formula, symmetry, method, result
MgNiF6, "R-3m, rhombohedral", r²SCAN+U+rVV10, magnitude of CQ(Ni) 8.48 MHz; position of the highest-frequency peak in the nickel NQR spectrum 4.24 MHz; main component Vzz of the EFG tensor at F 20.8 ×10²¹ V/m²; quadrupole asymmetry parameter for fluorine 0.32
chalcopyrite CuInS2, "I-42d, tetragonal", r2SCAN meta-GGA, magnitude of CQ(In) 3.13 MHz; position of the highest-frequency peak in the indium NQR spectrum 0.522 MHz; main component Vzz of the EFG tensor at S -6.48 ×10²¹ V/m²; quadrupole asymmetry parameter for sulfur 0.56; magnitude of CQ(S) 10.9 MHz; position of the highest-frequency peak in the sulfur NQR spectrum 5.72 MHz
LuCu2, "Imma, orthorhombic", r2SCAN meta-GGA, magnitude of CQ(Cu) 19.5 MHz; position of the highest-frequency peak in the copper NQR spectrum 9.89 MHz
La2CuAu3Ge4, P-4m2, r2SCAN meta-GGA, magnitude of CQ(Cu) 9.04 MHz; position of the highest-frequency peak in the copper NQR spectrum 4.52 MHz
NdCuOTe, "P4/nmm, tetragonal", r2SCAN meta-GGA, magnitude of CQ(O) 0.251 MHz; position of the highest-frequency peak in the oxygen NQR spectrum 0.075 MHz; main component Vzz of the EFG tensor at Te 5.09 ×10²¹ V/m²; quadrupole asymmetry parameter for tellurium 0.00
Ni14CuAs, "Amm2, orthorhombic", r2SCAN meta-GGA, magnitude of CQ(As) 18.7 MHz; position of the highest-frequency peak in the arsenic NQR spectrum 9.40 MHz
Sc2GaSi2, "P4/mbm, tetragonal", r2SCAN meta-GGA, magnitude of CQ(Ga) 10.7 MHz; position of the highest-frequency peak in the gallium NQR spectrum 5.37 MHz; main component Vzz of the EFG tensor at Si -3.40 ×10²¹ V/m²; quadrupole asymmetry parameter for silicon 0.26
SrCaH2Cl2, "P4mm, tetragonal", r2SCAN meta-GGA, magnitude of CQ(Ca) 0.733 MHz; position of the highest-frequency peak in the calcium NQR spectrum 0.157 MHz; main component Vzz of the EFG tensor at H -0.012 ×10²¹ V/m²; quadrupole asymmetry parameter for hydrogen 0.91; magnitude of CQ(H) 0.0008 MHz; position of the highest-frequency peak in the hydrogen NQR spectrum 0.0008 MHz
SrLaPd4In2, P-6m2, r2SCAN meta-GGA, magnitude of CQ(La) 37.1 MHz; position of the highest-frequency peak in the lanthanum NQR spectrum 7.94 MHz; main component Vzz of the EFG tensor at In 19.5 ×10²¹ V/m²; quadrupole asymmetry parameter for indium 0.00; magnitude of CQ(In) 364 MHz; position of the highest-frequency peak in the indium NQR spectrum 60.6 MHz
ZrV2Al5, "I4/mmm, tetragonal", r2SCAN meta-GGA, magnitude of CQ(V) 2.00 MHz; position of the highest-frequency peak in the vanadium NQR spectrum 0.428 MHz
Sr2PdPt4Sn3, P-4m2, r2SCAN meta-GGA, magnitude of CQ(Pd) 34.5 MHz; position of the highest-frequency peak in the palladium NQR spectrum 10.4 MHz
MgMnGa4Se8, "C2, monoclinic", r²SCAN+rVV10, magnitude of CQ(Mn) 11.0 MHz; position of the highest-frequency peak in the manganese NQR spectrum 3.29 MHz